r2SCAN gives MgHfN2 (space group Pnma) an energy relative to the R-3m structure of 41.83 meV/atom.